Calculations on Fr2SbIBr4 in #107 with MS0 (remark: doubtful) yield an electron effective mass of 1.83 m0.
Calculations on K2AsH in Cmcm with r2SCAN+rVV10 yield a per-atom electron population of the occupied K(3p) states of 6.0, an occupied K 3p band center relative to the valence band maximum of -14.18 eV, a per-atom electron population of the occupied As(4s) states of 1.7, an occupied As 4s band center relative to the valence band maximum of -9.20 eV, a per-atom electron population of the occupied As(4p) states of 4.4 and an occupied As 4p band center relative to the valence band maximum of -0.89 eV.
Calculations on CaLa4ThO8(NO3)2 in P-1 with r2SCAN meta-GGA yield a theoretical smallest valence-to-conduction band separation at the same k-point of 2.19 eV.
With r2SCAN meta-GGA, we obtain for YMg2Sn3 in Cmmm a per-atom electron population of the occupied Y(4d) states of 2.5, a centroid of the occupied Y 4d PDOS (E_F = 0) of -2.41 eV, a per-atom electron population of the occupied Sn(5s) states of 1.6, a centroid of the occupied Sn 5s PDOS (E_F = 0) of -7.40 eV, a per-atom electron population of the occupied Sn(5p) states of 3.1 and a centroid of the occupied Sn 5p PDOS (E_F = 0) of -2.91 eV.
Calculations on La3BS6 in #36 with r2SCAN meta-GGA yield a hull distance of 78 meV atom⁻¹, a cohesive energy of 5.53 eV per atom and a mass per unit volume of 4.15 g/cm3.
Calculations on the (010) surface plane of AgCdInS3 in #8 (terminated by AgCdInS3 over AgCdInS3) with r2SCAN+rVV10 yield a tensile surface stress τ averaged over in-plane directions of 0.4 N/m.
Calculations on the (11-20) surface plane of KCrOsO6 in #149 (10.2 Å film) with r2SCAN meta-GGA (remark: not the ground state) yield a magnetic moment per atom of 0.2 Bohr magnetons per atom.
With r2SCAN meta-GGA, we obtain for Ca3Pd2Zn in #62 an electronic DOS at the Fermi energy of 0.46 per eV per atom.